First-principles data

orthorhombic BaNiSi$_2$ (Pmmn) | r²SCAN | unit cell volume 165.7 Å³ | number of atoms in the cell 8 | volume per atom 20.71 Å³
CuPtF6 (P-1) | r²SCAN | volume of the unit cell (16 atoms) 193.8 Å³
monoclinic InAl$_5$Sb$_5$As (Pm) | LDA | unit cell volume (12 atoms) 337.9 Å³ | volume per atom 28.16 Å³
orthorhombic Sr$_5$Ca$_2$Mg (Pbam) | r²SCAN | unit cell volume (Z = 2) 773.3 Å³
BaMgPt2In (I-4m2) | TM | unit cell volume 229.2 Å³ | number of atoms in the cell 10
trigonal lithium hexafluorozirconate | r2SCAN+D3 | unit cell volume 97.11 Å³ | number of atoms in the cell 9
tetragonal ZnSn$_3$Sb$_2$ (I$\bar{4}$m2) | r2SCAN+rVV10 | volume of the unit cell (Z = 2) 388.0 Å³
tetragonal Ba$_2$LaPd$_4$Sn$_3$ (P$\bar{4}$m2) | r²SCAN | conventional cell volume 258.3 Å³ | number of atoms in the cell 10
Mg2SiSe4 (P-3m1) | r²SCAN | cell volume V (14 atoms) 326.4 Å³ | volume per atom 23.31 Å³
tetragonal MgInGa (I$\bar{4}$m2) | PET-MAD-S 1.6 (machine-learned potential) | cell volume 144.4 Å³ | number of formula units Z 2
YAlO2S (P4mm) | HISS | unit cell volume (Z = 1) 72.04 Å³ | volume per atom 14.41 Å³
hexagonal HfC (hafnium carbide) (P6$_3$mc) | r²SCAN | conventional cell volume 124.6 Å³ | number of atoms in the cell 8 | volume per atom 15.57 Å³
monoclinic Ni$_4$GaGe$_3$ (Cm) | r²SCAN | volume of the conventional unit cell (16 atoms) 211.2 Å³
monoclinic Cs$_2$SiS$_3$ (C2/m) | r2SCAN+rVV10 | cell volume V 778.3 Å³ | number of atoms in the cell 24
Ti3CO3 (C2/m) | r2SCAN+rVV10 | volume of the conventional unit cell (Z = 4) 294.6 Å³
tetragonal Ti$_5$CN$_4$ (I4/m) | r²SCAN | cell volume 193.0 Å³ | number of formula units Z 2
tetragonal LaPt$_3$Sb (I4mm) | PBEsol | unit cell volume (Z = 2) 204.8 Å³ | volume per atom 20.48 Å³
orthorhombic LaAu (Cmcm) | r²SCAN | unit cell volume 221.7 Å³ | number of atoms in the cell 8
hexagonal CsAcO$_2$ (P6$_3$/mmc) | LDA | cell volume (Z = 2) 171.2 Å³ | volume per atom 21.40 Å³
tetragonal LiSr$_2$RuO$_6$ (I4/m) | PBEsol (remark: doubtful) | unit-cell volume 233.5 Å³ | number of atoms in the cell 20 | volume per atom 11.67 Å³
Cs5SnAs2P (Pnma) | r2SCAN+rVV10 | unit cell volume 1427 Å³ | number of formula units Z 4 | volume per atom 39.65 Å³
In2AlP3 (P3m1) | PET-OMAD-S (machine-learned potential) | cell volume 142.0 Å³ | number of formula units Z 1 | volume per atom 23.67 Å³
cubic SrBaTi$_2$O$_6$ (Fm$\bar{3}$m) | PW91 | unit cell volume 503.2 Å³ | number of formula units Z 4
monoclinic Sr$_4$ON$_2$ (C2/m) | r²SCAN | cell volume V 306.9 Å³ | number of atoms in the cell 14
CdHgS2 (P3m1) | SevenNet-l3i5 (machine-learned potential) | unit cell volume 106.8 Å³ | number of formula units Z 1
orthorhombic CdZnAs$_2$ (Pca2$_1$) | r2SCAN+rVV10 | unit cell volume 341.4 Å³ | number of atoms in the cell 16
hexagonal Ti$_3$Ni$_2$Zn$_3$ (P$\bar{6}$2m) | r2SCAN+rVV10 | unit cell volume (8 atoms) 112.9 Å³
orthorhombic Ba$_2$Ru$_2$O$_7$ (Ima2) | r²SCAN | unit cell volume 619.5 Å³ | number of formula units Z 4
orthorhombic V$_3$Ni$_{13}$Cu$_2$ (Cmmm) | r²SCAN | unit-cell volume (36 atoms) 389.9 Å³ | volume per atom 10.83 Å³
triclinic Zr$_4$ZnCdC (P$\bar{1}$) | MACE-MPA-0 (machine-learned potential) | volume of the unit cell 267.6 Å³ | number of formula units Z 2
LuTi2Ga4 (I4/mmm) | PBEsol | cell volume V (14 atoms) 235.1 Å³
BaCa3O4 (Pm-3m) | LDA | cell volume V 121.9 Å³ | number of formula units Z 1 | volume per atom 15.23 Å³